First-principles data

| crystal | symmetry | case | method | remark | energy of formation [eV] |
|---|---|---|---|---|---|
| VTaSi₂As₂ | P4mm | neutral Si vacancy defect (Va_Si), 24-atom cell, from the pure elements | DFT-HSE06 | doubtful: it includes the strain energy of another functional's geometry | 2.2 |
| Sn₅Cd₄GeO₁₆ | P1̄ | neutral Sn self-interstitial (Snᵢ), 26-atom cell, from the pure elements | WC | doubtful: it includes the strain energy of another functional's geometry | 0.1 |
| Ti₃Zr₂HfN₆ | P2/m | neutral C interstitial defect (Cᵢ), 24-atom cell, from the pure elements | SevenNet-0 (machine-learned potential) | - | 2.1 |
| Sn₅Ge₅Si₆ | P1 | neutral Ge vacancy defect (Vac_Ge) (site 2 of 5), 32-atom cell, from the pure elements | SCAN+rVV10 | doubtful: it includes the strain energy of another functional's geometry | 1.1 |
| Al₅InP₄Sb₂ | P3m1 | neutral Al-on-Sb antisite (Al_Sb) (next to 1 Al and 3 In), 48-atom cell, from the pure elements | r2SCAN+SOC | doubtful: it includes the strain energy of another functional's geometry | 0.5 |
| Al₉TaTi₂ | Fmmm | neutral H interstitial defect (Hᵢ), 36-atom cell, from the pure elements | DFT-HSE06 | doubtful: it includes the strain energy of another functional's geometry | 0.2 |
| SiSn | Fmmm | neutral Si vacancy defect (Vac_Si), 32-atom cell, Sn-rich | BEEF-vdW | doubtful: it includes the strain energy of another functional's geometry | 0.8 |
| Pt₅YAs | P4/mmm | neutral Pt-on-As antisite (Pt_As), 28-atom cell, from the pure elements | DFT-PBEsol | - | 2.0 |
| Ni₆SiS₂ | I4mm | neutral B interstitial defect (Bᵢ), 36-atom cell, from the pure elements | r2SCAN+rVV10 | doubtful: it includes the strain energy of another functional's geometry | 0.4 |
| RuMg₇Y₃ | P6₃/mmc | neutral Ru vacancy defect (Vac_Ru), Ru-rich | DFT-r2SCAN | - | 1.4 |
| Cu₂GeTe₃ | P1 | neutral Te-on-Ge antisite (Te_Ge) (site 1 of 4), 24-atom cell, from the pure elements | DFT-HSE06 | doubtful: it includes the strain energy of another functional's geometry | 1.4 |
| In₂CuNb | P4/mmm | neutral Nb vacancy defect (Vac_Nb), 32-atom cell, from the pure elements | PET-MAD-S 1.6 (machine-learned potential) | - | 0.1 |
| TaZrHfSi₆ | P2 | neutral Zr vacancy defect (Vac_Zr), 36-atom cell, from the pure elements | SevenNet-0 (machine-learned potential) | - | 3.1 |
| CuLa₃O₆ | Cmc2₁ | neutral O vacancy defect (Vac_O) (site 2 of 4), 40-atom cell, from the pure elements | DFT-PBEsol | - | 0.7 |
| MoNbS₂Se₂ | P6̄m2 | neutral S-on-Mo antisite (S_Mo), 24-atom cell, from the pure elements | r2SCAN+D3(BJ) | - | 4.8 |
| rhombohedral Zn₂GeO₄ | - | neutral O vacancy defect (Vac_O) (site 3 of 4), 42-atom cell, from the pure elements | SevenNet-l3i5+D3(BJ) (machine-learned potential) | - | 4.1 |
| AuCs₂Br | P4/mmm | neutral Br vacancy defect (Vac_Br), Br-rich | r2SCAN+rVV10 | - | 4.2 |
| AgZr₄Hf | P4/mmm | neutral C interstitial defect (Cᵢ), 24-atom cell, from the pure elements | DFT-HSE06 | doubtful: it includes the strain energy of another functional's geometry | -2.2 |
| InCu₂Sc₂ | P4/mbm | neutral Cu vacancy defect (Vac_Cu), Cu-rich | DFT-r2SCAN | - | 0.9 |
| Bi₂CsBr₇ | P1̄ | neutral Br vacancy defect (Vac_Br) (site 4 of 7), 40-atom cell, from the pure elements | SevenNet-0+D3(BJ) (machine-learned potential) | - | 1.8 |
| Cd₂K₂STe₂ | C2/m | neutral Te vacancy defect (Vac_Te), 28-atom cell, from the pure elements | DFT-r2SCAN | - | 2.4 |
| ZnLiCl₃ | C2/m | neutral Xe interstitial defect (Xeᵢ), 30-atom cell, from the pure elements | r2SCAN+D3(BJ) | - | 2.0 |
| Hf2TiGe2 | P4/mbm | neutral Hf vacancy, 30-atom cell, from the pure elements | AM05 | doubtful: it includes the strain energy of another functional's geometry | 3.5 |
| Ge₂Sb₄STe₇ | Pm | neutral Ge self-interstitial (Geᵢ), 28-atom cell, from the pure elements | vdW-DF-C09 | doubtful: it includes the strain energy of another functional's geometry | 1.7 |
| Ga₂In₅As₃Sb₄ | Cm | neutral Sb-on-In antisite (Sb_In) (site 5 of 5), 42-atom cell, from the pure elements | mBEEF | doubtful: it includes the strain energy of another functional's geometry | 1.5 |
| Al₂GaAs₃ | Cc | neutral Al vacancy defect (Vac_Al), site 4a at 0.0 0.25 0.5, Al-rich | DFT-r2SCAN | - | 4.5 |
| In₂PdLa | Cmcm | neutral La vacancy defect (Vac_La), La-rich | DFT-r2SCAN | - | 2.6 |
| Ga₂In₂AsSb₃ | Amm2 | neutral Ga vacancy defect (Vac_Ga) (next to 2 As and 2 Sb), 32-atom cell, from the pure elements | r2SCAN+rVV10 | doubtful: it includes the strain energy of another functional's geometry | 2.5 |
| Ti₂Si | I4/mcm | neutral Si vacancy defect (Vac_Si), Si-rich | DFT-r2SCAN | - | 3.5 |
| Bi₃La₇N₂ | I4/mmm | neutral Bi vacancy defect (Vac_Bi) (12-fold site), 24-atom cell, from the pure elements | DFT-HSE06 | doubtful: it includes the strain energy of another functional's geometry | 4.3 |
| perovskite NiGdO₃ | Pnma | neutral Gd vacancy defect (Vac_Gd), Gd-rich | r2SCAN+U | - | 12.7 |
| Al₂Ga₂InN₅ | I4mm | neutral In vacancy defect (Vac_In), 50-atom cell, from the pure elements | DFT (LDA) | doubtful: it includes the strain energy of another functional's geometry | 3.5 |